Calculated properties

Calculations on MgMnScO4 in R3m with r²SCAN yield a cell volume per atom of 11.2 Å^3/atom.
With r2SCAN with spin–orbit coupling, we obtain for Rb3VO(CO3)(O2)2 in Cm a valence-band spin-splitting energy of 0.00 meV and a conduction band spin-splitting energy of 0.00 meV.
With r2SCAN shifted to the HSE06 gap, we obtain for NaLuSiO4 in Pnma a n∞ of 1.68, an optical permittivity ε_opt of 2.83, an index of refraction at 589 nm of 1.70, an optical anisotropy Δn in the long-wavelength limit of 0.025, a birefringence (λ = 589 nm) of 0.026 and an Abbe coefficient of 64.
Calculations on LaClF2 in Cmcm with r²SCAN yield an energy above the ground-state hull of 4 meV per atom, an atomization energy per atom of 5.68 eV/atom and a mass density of 4.73 g/cm^3.
With r²SCAN, we obtain for Hf2ZrRh3 in P-3m1 an E_f of -0.85 eV/atom.
Calculations on PdS in P4_2/mmc with GGA-PBEsol yield a Voigt–Reuss–Hill shear modulus of 20.31 GPa, an E_Hill of 57.56 GPa, an elastic constant C11 of 156.0 GPa, an elastic constant C12 of 56.37 GPa, an elastic constant C13 of 113.2 GPa and an elastic constant C33 of 249.2 GPa.
Calculations on CsPbTeF in P-6m2 with HSE yield a calculated band gap of 1.48 eV.
With r²SCAN, we obtain for Ca3LaHfTa3O14 in R-3m a bulk modulus B0 of 163 GPa.